crystal & symmetry & system & theory & remark & result \\
\hline
In3AsO7 & C222_1 & - & r²SCAN & - & highest polar longitudinal frequency 860 cm-1 \\
stannite Ag2CdGeSe4 & I-42m & - & PET-OMAD-S (machine-learned potential) & without LO-TO splitting & top optical phonon 259 cm-1 \\
RbCaIrH6 & F-43m & - & GGA-PBEsol & - & lowest optical phonon at the zone centre (negative if imaginary) 99.42 cm⁻¹; mean electronic relative permittivity 3.813; long-wavelength refractive index (mean over directions) 1.953; birefringence (extraordinary less ordinary index) 0.000 \\
ordered Cs0.75K0.25H & Cmmm & - & r2SCAN+rVV10 & - & mean electron mass 0.50 m_e \\
Nb6As7 & P-6m2 & - & r²SCAN & - & energy of formation -0.7 eV/atom \\
(110)-oriented tetragonal lanthanum dicarbide surface & I4/mmm & LaC2-terminated, with LaC2 beneath & r²SCAN & - & surface energy 0.7 J/m2 \\
ScAuAl & P-62c & (10-10)-plane biaxial strain: -0.8% & r²SCAN & - & theoretical band gap 0.0 eV \\
CaBi2HfO6 & R3 & - & MN15 & - & theoretical band gap 5.9 eV \\
Sc2MgSi2 & P4/mbm & - & anisotropic Eliashberg theory in r2SCAN & - & superconducting temperature by anisotropic Eliashberg theory in r2SCAN, with any correction for spin-orbit coupling 0.0 K \\
Mg2Pd5Al & Pbam & - & r²SCAN & - & unscreened plasma energy of free electrons 4.52 eV; least unscreened plasma energy over polarisations 4.28 eV; plasmonic quality −ε1/ε2 at 633 nm 0.71; sunlight absorbed by an opaque piece 35 %; daylight through a 10 nm film 27 %; width of hyperbolic range 0.00 eV \\
MnCo3Ga2 & Cmmm & (010) surface, ending in Co over Ga & r²SCAN & - & moment within spheres of topmost atoms (Co) 1.50 μB; moment within spheres of topmost atoms (Mn) 3.23 μB \\
Pb2AsI & R-3m & - & r2SCAN+rVV10 & - & colour CIELAB (L*) 78; colour CIELAB (a*) -1; colour CIELAB (b*) -5; colour CIELAB (C*) 5 \\
ZrSe2I2 & C2/m & - & HSE & - & theoretical least direct gap 1.94 eV; theoretical band gap with spin-orbit coupling 1.75 eV; theoretical least direct gap with spin-orbit coupling 1.81 eV \\
Sr2SmCu2TaO8 & P4/mmm & - & r²SCAN & without LO-TO splitting & top optical phonon 727 cm-1 \\
KDyS2 & R-3m & N_S defect & r2SCAN+rVV10 with HSE06 band edges & - & zero phonon line (electron capture at charge 0) 2.41 eV; relaxation energy (electron capture at charge 0) 0.82 eV; mean phonon energy (electron capture at charge 0) 25 meV; lower bound on the Huang Rhys factor (electron capture at charge 0) 33.5; classical barrier to nonradiative capture (electron capture at charge 0) 0.77 eV; emission peak if radiative (electron capture at charge 0) 1.59 eV \\
LiGa2ZrTa3O13 & P2_1 & - & HSE & - & theoretical least direct gap 5.24 eV; theoretical band gap with spin-orbit coupling 5.18 eV; density 7.44 g/cm³; energy above competing phases 64 meV/atom \\